Computed values

At the r²SCAN level, PZT 60/40 (space group Cm) (remark: signs depend on the cell's orientation) shows a second-order nonlinear coefficient d33 of -11.0 pm/V, a second-order nonlinear coefficient d12 of 4.85 pm/V, a second-order nonlinear coefficient d11 of -4.58 pm/V, a second-order nonlinear coefficient d31 of -4.34 pm/V, a second-order nonlinear coefficient d13 of 2.21 pm/V and a second-order nonlinear coefficient d32 of 0.02 pm/V. At the r²SCAN level, TlBiP2S6 (space group P21) (remark: signs depend on the cell's orientation) shows a second-order nonlinear coefficient d22 of -59.4 pm/V, a second-order nonlinear coefficient d16 of -8.40 pm/V, a second-order nonlinear coefficient d14 of 4.19 pm/V and a second-order nonlinear coefficient d23 of 4.07 pm/V. At the r²SCAN level, HgAl2S4 (space group I-4) (remark: signs depend on the cell's orientation) shows a second-order nonlinear coefficient d14 of 14.8 pm/V and a second-order nonlinear coefficient d31 of -4.05 pm/V. At the r²SCAN level, polar orthorhombic zirconia (remark: signs depend on the cell's orientation) shows a second-order nonlinear coefficient d33 of 9.82 pm/V, a second-order nonlinear coefficient d31 of -5.78 pm/V and a second-order nonlinear coefficient d32 of -3.29 pm/V. According to r²SCAN, BiAlTeO6 (space group P312) (remark: signs depend on the cell's orientation) has a second-order nonlinear coefficient d22 of -3.34 pm/V. At the r²SCAN level, Al2SiS (space group I-42d) (remark: signs depend on the cell's orientation) shows a second-order nonlinear coefficient d14 of -30.7 pm/V. According to r²SCAN, gamma-Cu3SbS3 (remark: signs depend on the cell's orientation) has a second-order nonlinear coefficient d14 of -14.4 pm/V. According to r²SCAN, Mg3CdTe4 (space group P-43m) (remark: signs depend on the cell's orientation) has a second-order nonlinear coefficient d14 of 18.1 pm/V. According to r²SCAN, rhombohedral molybdenum disulfide (remark: signs depend on the cell's orientation) has a second-order nonlinear coefficient d33 of -12.3 pm/V, a second-order nonlinear coefficient d31 of -3.07 pm/V and a second-order nonlinear coefficient d22 of -2.99 pm/V. According to r²SCAN, BaSc2F8 (space group C2) (remark: signs depend on the cell's orientation) has a second-order nonlinear coefficient d22 of 0.63 pm/V, a second-order nonlinear coefficient d23 of -0.37 pm/V, a second-order nonlinear coefficient d14 of 0.31 pm/V and a second-order nonlinear coefficient d16 of -0.10 pm/V. According to r²SCAN, Y4Al4O11 (space group P1) (remark: signs depend on the cell's orientation) has a second-order nonlinear coefficient d32 of 4.33 pm/V, a second-order nonlinear coefficient d16 of 3.50 pm/V, a second-order nonlinear coefficient d14 of 2.92 pm/V, a second-order nonlinear coefficient d33 of -2.72 pm/V, a second-order nonlinear coefficient d12 of 2.17 pm/V and a second-order nonlinear coefficient d22 of -2.01 pm/V. At the r²SCAN level, HfTiO4 (space group P21212) (remark: signs depend on the cell's orientation) shows a second-order nonlinear coefficient d14 of -2.93 pm/V. At the r²SCAN level, MgZnSe2 (space group Pmn2_1) (remark: signs depend on the cell's orientation) shows a second-order nonlinear coefficient d31 of -10.8 pm/V, a second-order nonlinear coefficient d32 of 9.33 pm/V and a second-order nonlinear coefficient d33 of -0.49 pm/V. At the r²SCAN level, RhSbTe (space group P2_13) (remark: signs depend on the cell's orientation) shows a second-order nonlinear coefficient d14 of -61.9 pm/V.